Calculations on ordered Hf0.5Zr1.5N (No. 164) with r2SCAN yield a bulk modulus B0 of 163 GPa.
With r2SCAN, we obtain for the Sc-Hf-Cu compound Sc3HfCu2 (No. 99) an E_form of -0.1 eV per atom.
With HSE06, we obtain for the potassium thorium selenide K4ThSe4 (No. 12) a calculated smallest direct gap of 2.71 eV, a calculated band gap including spin-orbit coupling of 2.66 eV and a calculated lowest direct bandgap including spin-orbit interaction of 2.66 eV.
With r2SCAN+rVV10, we obtain for the P4/mmm K2PtCl4(100)/R-3m Bi2Se3(0001) interface a W_sep of 0.176 J/m^2, a closest atomic contact across the interface of 3.41 Å and an interfacial dipole of -0.561 eV.